First-principles data

When Ir2CuMg [Cmm2, #35] is calculated with vdW-DF-cx, the average DOS within approximately ±0.4 eV of the Fermi level is 0.748 states/eV per atom.